We ran r2SCAN on BiAgF4 [P4/mmm, no. 123] and found that its entropy at 298.15 K is 197.58 J/(mol K). We ran PBEsol on α-cristobalite SiO2 and found that its entropy at 298.15 K is 47.61 J/(mol K). In experiments on it, the standard entropy is 10.19 cal/(mol K) (β-cristobalite, 298 K, low-temperature form, below 523 K). We ran r2SCAN on HfTeH2 [R3m, no. 160] and found that its entropy at 298.15 K is 79.84 J/(mol K). When AgAu [R-3m, no. 166] is calculated with PBEsol, the entropy at 298.15 K is 88.60 J/(mol K). We ran PBEsol on Sr2BaS3 [P-3m1, no. 164] and found that its entropy at 298.15 K is 215.58 J/(mol K). When LuTlS2 [R-3m] is calculated with PBEsol, the entropy at 298.15 K is 160.96 J/(mol K). We ran r2SCAN on MgB [R-3m, no. 166] and found that its entropy at 298.15 K is 29.50 J/(mol K). When NiAs-type BaO [P63/mmc, no. 194] is calculated with r2SCAN, the entropy at 298.15 K is 67.60 J/(mol K). When BaO (cubic, Fm-3m) is measured, the standard entropy is 72.1 J/(mol K) (298 K). We ran r2SCAN on RuMoV2 [P4/mmm, no. 123] and found that its entropy at 298.15 K is 104.44 J/(mol K). When hcp Ba (initial space group Cmcm) is calculated with PET-OMAD-S (machine-learned potential), the entropy at 298.15 K is 63.89 J/(mol K). Experiment gives Ba (bcc, Im-3m) a standard entropy of 62.8 J/(mol K) (298 K). We ran r2SCAN on tetragonal SnP and found that its entropy at 298.15 K is 68.40 J/(mol K). When MgAs2O6 [P-31m] is calculated with PBEsol, the entropy at 298.15 K is 128.79 J/(mol K), the relative permittivity εr (electronic contribution, averaged over directions) is 3.730, the n∞ (orientational average) is 1.931 and the birefringence n∥ − n⊥ relative to the optic axis is -0.229. When Be2MgAs2 [P-3m1, no. 164] is calculated with r2SCAN, the entropy at 298.15 K is 120.00 J/(mol K). When TeO3 [R-3c, no. 167] (at 6 GPa) is calculated with r2SCAN, the entropy at 298.15 K is 58.20 J/(mol K). Experimentally, TeO3 (R-3c) at ambient pressure has a standard entropy of 63.48 J/(mol K) (298 K). When ScYP2 [R-3m, no. 166] is calculated with r2SCAN, the entropy at 298.15 K is 103.04 J/(mol K). When hcp Ru is calculated with r2SCAN, the entropy at 298.15 K is 28.02 J/(mol K). When it is measured, the standard entropy is 6.839 cal/(mol K) (298.15 K).